Task: estimate the DFT (r2SCAN) result for Pt2SnGe2 (#12).
Answer: stiffness matrix element C11 209 GPa, stiffness matrix element C12 102 GPa, stiffness matrix element C13 82.3 GPa, stiffness matrix element C22 152 GPa, stiffness matrix element C23 106 GPa and stiffness matrix element C33 190 GPa

Task: estimate the r2SCAN+rVV10 result for CdZnTeSe (#160).
Answer: stiffness matrix element C11 84.0 GPa, stiffness matrix element C12 39.4 GPa, stiffness matrix element C13 34.7 GPa, stiffness matrix element C33 91.4 GPa, stiffness matrix element C44 15.8 GPa and stiffness matrix element C14 -7.0 GPa

Task: estimate the r2SCAN+rVV10 and r2SCAN result for InS (#187).
Answer: stiffness matrix element C11 82.3 GPa, stiffness matrix element C12 29.7 GPa, stiffness matrix element C13 13.8 GPa, stiffness matrix element C33 34.1 GPa and stiffness matrix element C44 11.1 GPa

Q: What does DFT (r2SCAN) give for FeCoGa (I4mm)?
A: The stiffness matrix element C11 is 204 GPa, the stiffness matrix element C12 is 127 GPa, the stiffness matrix element C13 is 137 GPa, the stiffness matrix element C33 is 214 GPa, the stiffness matrix element C44 is 105 GPa and the stiffness matrix element C66 is 124 GPa.

Task: estimate the DFT (r2SCAN) result for AgSn4(PO4)6 (#2).
Answer: stiffness matrix element C11 120 GPa, stiffness matrix element C12 16.3 GPa, stiffness matrix element C13 52.2 GPa, stiffness matrix element C22 122 GPa, stiffness matrix element C23 57.4 GPa and stiffness matrix element C33 129 GPa

Task: estimate the r2SCAN+rVV10 result for SnTe5 (C2/m).
Answer: stiffness matrix element C44 20.5 GPa, stiffness matrix element C55 11.7 GPa, stiffness matrix element C66 9.6 GPa, stiffness matrix element C15 0.4 GPa, stiffness matrix element C25 1.6 GPa and stiffness matrix element C35 -8.1 GPa

Q: What does r2SCAN+rVV10 give for BaYTe2 (R-3m)?
A: The stiffness matrix element C11 is 80.2 GPa, the stiffness matrix element C12 is 23.1 GPa, the stiffness matrix element C13 is 38.7 GPa, the stiffness matrix element C33 is 74.1 GPa, the stiffness matrix element C44 is 43.0 GPa and the stiffness matrix element C14 is 19.1 GPa.

Q: What does r2SCAN+rVV10 give for InP2S6 (#146)?
A: The stiffness matrix element C15 is 2.4 GPa.

Q: What does DFT (r2SCAN) give for Mg16AuAl12 (#8)?
A: The stiffness matrix element C11 is 104 GPa, the stiffness matrix element C12 is 31.7 GPa, the stiffness matrix element C13 is 34.2 GPa, the stiffness matrix element C22 is 88.2 GPa, the stiffness matrix element C23 is 46.3 GPa and the stiffness matrix element C33 is 87.5 GPa.

Task: estimate the DFT (r2SCAN) result for Mg5Au4Sn (#123).
Answer: stiffness matrix element C11 99.1 GPa, stiffness matrix element C12 67.2 GPa, stiffness matrix element C13 66.9 GPa, stiffness matrix element C33 88.3 GPa, stiffness matrix element C44 19.9 GPa and stiffness matrix element C66 45.3 GPa

Task: estimate the DFT (r2SCAN) result for Sr3AgAl4 (#59).
Answer: stiffness matrix element C44 1.0 GPa, stiffness matrix element C55 25.5 GPa and stiffness matrix element C66 19.7 GPa

Q: What does r2SCAN+rVV10 give for C2H4AgN3S2 (#14)?
A: The stiffness matrix element C46 is 3.3 GPa.

Q: What does DFT (r2SCAN) give for Au2InSn2 (#11)?
A: The stiffness matrix element C46 is -1.9 GPa.

Q: What does DFT (r2SCAN) give for Ho2O2(CN2) (#164)?
A: The stiffness matrix element C11 is 203 GPa, the stiffness matrix element C12 is 100 GPa, the stiffness matrix element C13 is 93.9 GPa, the stiffness matrix element C33 is 261 GPa, the stiffness matrix element C44 is 9.2 GPa and the stiffness matrix element C14 is -3.5 GPa.

Q: What does r2SCAN+rVV10 give for orthorhombic CuGeO3 (#51)?
A: The stiffness matrix element C44 is 33.9 GPa, the stiffness matrix element C55 is 28.7 GPa and the stiffness matrix element C66 is 37.9 GPa.

Task: estimate the r2SCAN+rVV10 result for CrTe3 (P21/c).
Answer: stiffness matrix element C46 -11.4 GPa